Compound  Symmetry  Case  Method  Remark  Result  measured
Pd₅Te  No. 12  -  DFT (PBEsol)  -  formation energy -0.22 eV per atom  -
MnTaS₄  No. 31  -  r2SCAN+rVV10  metallic, and in good metals electrons carry most of the heat  bulk over shear modulus 1.59; longitudinal sound speed 3.76 km/s; transverse sound speed 2.20 km/s; mean sound speed 2.44 km/s; Debye temperature 271 K; minimum lattice thermal conductivity 0.63 W/(m K)  -
Li₄Fe₇O₁₂  No. 4  -  r2SCAN+U  -  gain of the lowest order found, collinear or not, over the try's own 0.0 meV per magnetic atom; gain of a non-collinear order with the crystal held 0.0 meV per magnetic atom; gain of a non-collinear order over the lowest collinear one 0.0 meV per magnetic atom; gain of a non-coplanar order over the lowest flat or collinear one 0.0 meV per magnetic atom; lead of the lowest order, collinear or not, over parallel spins 88 meV per magnetic atom; magnetisation with spins free to turn 0.00 T  -
K2TlGa3I6  C2/m  -  r2SCAN+rVV10  -  nearest neighbours (Ga–I) 3.27 Å; nearest neighbours (K–I) 3.45 Å; nearest neighbours (Tl–I) 3.47 Å  -
HgBeS₂  No. 122  T = 600 K  DFT (r2SCAN)  -  median free path (heat carriers) 4.8 nm; median speed (heat carriers) 2.0 km/s; median lifetime (heat carriers) 3.8 ps  -
glassy germanium-tellurium-selenium (33 at.% Ge, 39 at.% Te and 28 at.% Se)  -  -  r2SCAN+rVV10  a learned potential made the glass  mean Born charge (Ge) 2.18 e; mean Born charge (Se) -1.70 e; mean Born charge (Te) -0.65 e  -
magnesium bismuthide  No. 137  -  hybrid DFT (HSE06)  -  computed band gap 0.76 eV  Mg3Bi2 (amorphous): optical gap 0.42 eV (film, annealed at 200 K, 40.4 at.% Bi, optical absorption)
tungsten difluoride dioxide  No. 26  electrons in the conduction band  HSE06+SOC  -  Seebeck coefficient at 600 K (doping 1e+18 per cm³) -610 μV/K; Seebeck coefficient at 600 K (doping 1e+19 per cm³) -412 μV/K; Seebeck coefficient at 600 K (doping 1e+20 per cm³) -214 μV/K; Seebeck coefficient at 600 K (doping 1e+21 per cm³) -46 μV/K  -
MgAg₃Al  No. 14  -  DFT (r2SCAN)  -  density 7.31 g/cm³; energy above competing phases 23 meV/atom; cohesive energy 2.89 eV/atom; states at Fermi level 0.29 per eV per atom  -
KNbOBr₂Cl₂  No. 5  -  r2SCAN+rVV10  -  quadrupole coupling size (Nb) 103 MHz; highest NQR line (Nb) 17.0 MHz; field gradient Vzz (O) -1.80 ×10²¹ V/m²; field gradient's asymmetry (O) 0.52; quadrupole coupling size (O) 1.12 MHz; highest NQR line (O) 0.319 MHz  -
CaPd₂P  No. 62  -  DFT (r2SCAN)  -  mean interband ε2 from 800 to 2500 nm 19  -
niobium oxytrichloride  No. 113  -  r2SCAN+rVV10  -  rms displacement at 298 K (Nb, c) 0.074 Å; rms displacement at 298 K (Nb, perpendicular to c) 0.129 Å; rms displacement at 298 K (O, c) 0.078 Å; rms displacement at 298 K (O, perpendicular to c) 0.156 Å; rms displacement at 298 K (Cl, c) 0.156 Å; rms displacement at 298 K (Cl, perpendicular to c) 0.145 Å  -
FeB-type titanium monosilicide  -  -0.5% isotropic strain within the (001) plane  DFT (PBEsol)  -  phonon-limited resistivity at 300 K 19.2 μΩ cm  unstrained TiSi (B27, Pnma): resistivity 61 μΩ cm
B2 CoGa  -  -  DFT (r2SCAN)  -  largest spin moment within a sphere 0.72 μB  -
Ta₄NbW₄  No. 139  -  DFT (r2SCAN)  -  shear modulus 68.0 GPa; Young's modulus 187 GPa; Poisson ratio 0.37; density 16.9 g/cm³; hydrostatic bulk modulus 245 GPa; universal anisotropy index 0.15  -
BaNiIn₄  No. 51  -  DFT (r2SCAN)  -  states at the Fermi level 0.34 per eV per atom  -
ScCuAu₄Al₂  No. 166  -  DFT (r2SCAN)  -  field gradient Vzz (Sc) -0.44 ×10²¹ V/m²; field gradient's asymmetry (Sc) 0.00; quadrupole coupling size (Sc) 2.32 MHz; highest NQR line (Sc) 0.496 MHz; field gradient Vzz (Al) 1.41 ×10²¹ V/m²; field gradient's asymmetry (Al) 0.00  -
CdAlAsSe  No. 160  Al-site vacancy (V_Al)  hybrid DFT (HSE06)  -  transition level above valence band (0/-2) 1.11 eV; transition level below conduction band (0/-2) 0.90 eV; transition level above valence band (-2/-3) 1.60 eV; transition level below conduction band (-2/-3) 0.41 eV  -
LiMg₄Cu₄Ge₄  No. 111  -  r2SCAN+rVV10  -  bulk modulus 81 GPa  -
BaMnCuAs₂  No. 119  -  DFT (r2SCAN)  -  interband ε2 (3 eV) 8.9; interband ε2 (5 eV) 7.7  -
ordered HfSn₀.₅Si₀.₅O₄  No. 35  -  DFT (PBEsol)  -  electron effective mass 0.47 electron masses  -
Ir2CoZn  R3m  -  MACE-MPA-0 (machine-learned potential)  -  lowest optical phonon at the zone centre (negative if imaginary) 64.21 cm⁻¹  -
YIn2GaBr6  R3  -  r2SCAN+rVV10  -  distance to the next valence band 0.17 eV  -
TaMoAuAl5  Pmm2  -  hybrid DFT (HSE06)  -  lowest optical phonon at the zone centre (negative if imaginary) 86.94 cm⁻¹  -